Within DFT (r2SCAN), ErNiSi3 (Cmmm) is found to have a unit-cell volume of 318.4 Å³ and a number of atoms in the cell of 20. tetragonal BaTiO₃ was studied in DFT (r2SCAN), where its unit cell volume (Z = 1) equals 64.90 Å³ and its volume per atom equals 12.98 Å³. LaPtIn (P-62m) was studied in DFT-PBEsol, where its unit cell volume (9 atoms) equals 208.4 Å³. Within DFT-PBEsol, calcium osmium oxide (Ca₂OsO₄) (Cmce) (remark: doubtful) is found to have a unit cell volume of 346.6 Å³ and a number of atoms in the cell of 28.